{"formula": "L10 FePd", "sg": "P4/mmm, no. 123", "xc": "MEAM (force field)", "unit cell volume [Å³]": 27.30, "number of atoms in the cell": 2}
{"formula": "KNaH2S2", "sg": "Pm, no. 6", "xc": "r2SCAN", "unit cell volume [Å³]": 122.8, "number of formula units Z": 1}
{"formula": "In4SeS5", "sg": "Cm", "xc": "PET-MAD-S 1.6+D3(BJ) (machine-learned potential)", "unit cell volume [Å³]": 465.0, "number of formula units Z": 2}
{"formula": "Co2Fe3(BO3)5", "sg": "C2/c, no. 15", "xc": "r²SCAN+U", "unit cell volume (Z = 4) [Å³]": 891.0, "volume per atom [Å³]": 8.910}
{"formula": "Sr3Y2O6", "sg": "I4/mmm, no. 139", "xc": "r2SCAN", "unit cell volume (22 atoms) [Å³]": 375.7, "volume per atom [Å³]": 17.08}
{"formula": "CsThRu4As4", "sg": "P4/mmm, no. 123", "xc": "PBE", "unit cell volume [Å³]": 219.2, "number of atoms in the cell": 10}
{"formula": "Zr7SnO8Se8", "sg": "R3, no. 146", "xc": "r²SCANh", "unit cell volume (hexagonal axes, Z = 3) [Å³]": 1208}
{"formula": "Mo3RuGe4", "sg": "R3, no. 146", "xc": "r2SCAN", "unit cell volume (hexagonal axes) [Å³]": 362.3, "number of atoms in the cell": 24}
{"formula": "PtCuAl6", "sg": "P4/mmm, no. 123", "xc": "OFR2", "unit cell volume (Z = 1) [Å³]": 117.2}
{"formula": "spinel MgGa2O4", "sg": "Fd-3m, no. 227", "xc": "PBEsol", "unit cell volume [Å³]": 584.4, "number of formula units Z": 8, "volume per atom [Å³]": 10.44}
{"formula": "CdBiO2Cl", "sg": "P21/m, no. 11", "xc": "PBE+D3(BJ)", "unit cell volume (Z = 2) [Å³]": 190.6}
{"formula": "Cr3Ge", "sg": "Pm-3m, no. 221", "xc": "LDA", "unit cell volume [Å³]": 46.08, "number of formula units Z": 1}
{"formula": "Ti6AgSn", "sg": "P-6m2, no. 187", "xc": "r²SCAN+SOC", "unit cell volume [Å³]": 139.4, "number of formula units Z": 1}
{"formula": "CSi7", "sg": "R3, no. 146", "xc": "GFN1-xTB (tight binding)", "unit cell volume (hexagonal axes) [Å³]": 416.2, "number of atoms in the cell": 24}
{"formula": "AlInPBi", "sg": "Pmm2", "xc": "r²SCAN+SOC", "unit cell volume [Å³]": 113.9, "number of formula units Z": 1, "volume per atom [Å³]": 28.49}
{"formula": "LaNi2B2C", "sg": "I4/mmm, no. 139", "xc": "HSE06", "unit cell volume [Å³]": 138.1, "number of atoms in the cell": 12}
{"formula": "ordered Sn0.25Si0.75O2", "sg": "C2/m, no. 12", "xc": "rigid-ion Morse (force field)", "unit cell volume (24 atoms) [Å³]": 220.1}
{"formula": "CrSeCl", "sg": "I41md, no. 109", "xc": "PBE", "unit cell volume (Z = 8) [Å³]": 534.7}
{"formula": "GaAl2BSb4", "sg": "Amm2, no. 38", "xc": "PBEsol", "unit cell volume (Z = 2) [Å³]": 417.9}
{"formula": "Pd7Cd", "sg": "Fm-3m, no. 225", "xc": "GFN1-xTB (tight binding)", "unit cell volume [Å³]": 510.2, "number of atoms in the cell": 32}
{"formula": "PbCdSn2Te4", "sg": "P2/m, no. 10", "xc": "PBEsol", "unit cell volume (8 atoms) [Å³]": 245.2}
{"formula": "γ′-Fe4C", "sg": "Pm-3m", "xc": "PBEsol", "unit cell volume (Z = 1) [Å³]": 51.99}
{"formula": "Mn2Co2C", "sg": "P4/mmm", "xc": "PBE", "unit cell volume (Z = 1) [Å³]": 53.45}
{"formula": "ZrZn2Ga", "sg": "Fm-3m, no. 225", "xc": "PET-OMat-S (machine-learned potential)", "unit cell volume (16 atoms) [Å³]": 275.2}